Simulation summary

Within r2SCAN+rVV10, kesterite Cu2ZnGeS4 in I-4 is found to have a total spin moment of 0.00 μB per formula unit.
rhombohedral CrMn3Te8 in R-3m was studied in r2SCAN+rVV10, where its total spin moment equals 11.76 μB per formula unit.